Calculated properties

r²SCAN gives NiPt2Sn4 (C2/m) an elastic constant (C44) of 39.1 GPa, an elastic constant (C55) of 42.4 GPa, an elastic constant (C66) of 45.4 GPa, an elastic constant (C15) of -18.4 GPa, an elastic constant (C25) of 8.9 GPa and an elastic constant (C35) of 13.1 GPa. r²SCAN predicts that La2Rh2Si (C2/c) has an elastic constant (C11) of 117 GPa, an elastic constant (C12) of 74.0 GPa, an elastic constant (C13) of 70.4 GPa, an elastic constant (C22) of 109 GPa, an elastic constant (C23) of 84.3 GPa and an elastic constant (C33) of 134 GPa. r²SCAN gives the Zn-Al compound Zn7Al (Fm-3m) (remark: elastically unstable) an elastic constant (C11) of 146 GPa, an elastic constant (C12) of 58.6 GPa and an elastic constant (C44) of -1.6 GPa. r²SCAN gives the Mg-In-Sn compound Mg3In3Sn2 (Pmmm) an elastic constant (C44) of 11.0 GPa, an elastic constant (C55) of 0.5 GPa and an elastic constant (C66) of 12.5 GPa. r²SCAN predicts that the Mo-Fe-Pt compound MoFe2Pt3 (P4/mmm) has an elastic constant (C11) of 481 GPa, an elastic constant (C12) of 80.9 GPa, an elastic constant (C13) of 164 GPa, an elastic constant (C33) of 363 GPa, an elastic constant (C44) of 128 GPa and an elastic constant (C66) of 70.7 GPa. r²SCAN+U gives LiFeF4 (C2/c) an elastic constant (C11) of 105 GPa, an elastic constant (C12) of 28.8 GPa, an elastic constant (C13) of 16.7 GPa, an elastic constant (C22) of 47.1 GPa, an elastic constant (C23) of 23.9 GPa and an elastic constant (C33) of 80.0 GPa. r²SCAN+rVV10 gives AgHgSI (P2_12_12_1) an elastic constant (C11) of 56.6 GPa, an elastic constant (C12) of 21.4 GPa, an elastic constant (C13) of 17.6 GPa, an elastic constant (C22) of 36.8 GPa, an elastic constant (C23) of 22.7 GPa and an elastic constant (C33) of 33.8 GPa. r²SCAN gives CaCuAs (calcium copper arsenide) (P6_3/mmc) an elastic constant (C11) of 180 GPa, an elastic constant (C12) of 49.3 GPa, an elastic constant (C13) of 30.6 GPa, an elastic constant (C33) of 93.8 GPa and an elastic constant (C44) of 39.0 GPa. r²SCAN gives CeMnSi (cerium manganese silicide) (P4/nmm) an elastic constant (C11) of 136 GPa, an elastic constant (C12) of 18.1 GPa, an elastic constant (C13) of 37.7 GPa, an elastic constant (C33) of 96.7 GPa, an elastic constant (C44) of 45.4 GPa and an elastic constant (C66) of 66.0 GPa. r²SCAN gives Mg2Rh5Si2Sb (P4/mbm) an elastic constant (C11) of 244 GPa, an elastic constant (C12) of 95.3 GPa, an elastic constant (C13) of 135 GPa, an elastic constant (C33) of 290 GPa, an elastic constant (C44) of 79.2 GPa and an elastic constant (C66) of 87.5 GPa. r²SCAN gives the Ti-V-Al compound TiV6Al2 (C2/m) an elastic constant (C44) of 67.6 GPa, an elastic constant (C55) of 51.8 GPa, an elastic constant (C66) of 74.4 GPa, an elastic constant (C15) of 6.7 GPa, an elastic constant (C25) of -23.2 GPa and an elastic constant (C35) of 15.9 GPa. r²SCAN+U predicts that FeTiF6 (iron titanium fluoride) (P-1) has an elastic constant (C45) of -0.9 GPa, an elastic constant (C46) of 6.9 GPa and an elastic constant (C56) of 21.6 GPa.